Calculated properties

We ran r2SCAN on SrPdPt2Ga4 (R-3m) and found that its average volume per atom is 18.6 Å³ per atom.